DFT results

## BaCa14Mg (space group Amm2), (100) surface, ending in BaCa2Mg over Ca
DFT-r2SCAN results
vacuum work function: 2.79 eV

## ordered Cs1.5Rb0.5Se (space group Fmmm, no. 69)
DFT-HSE06 results
volumetric mass density: 3.644 g/cm^3
⟨d_NN⟩: 3.593 Å
lattice parameter a: 11.82 Å
cell length b: 11.85 Å
c-axis length: 16.72 Å